| formula | space group | theory | remark | result |
|---|---|---|---|---|
| monoclinic HfO2 | P21/c | PBE | doubtful | cell volume (Z = 4) 141.8 Å³ |
| ThPtSn | F-43m | r2SCAN | - | cell volume 314.0 Å³; number of formula units Z 4 |